DFT results

Formula, Symmetry, Method, Theoretical band gap [eV]
Cr3B7O13Br, F-43c, r²SCAN+U, 2.51